DFT (r2SCAN) predicts that Na2Nb3O11Sb in #12 (no spin) has a formation energy from the elements of -2.5 eV atom⁻¹.
DFT (PBEsol) gives Li3Ca4IrN4 (lithium calcium iridium nitride) in #65 a formation energy from the elements of -0.7 eV atom⁻¹.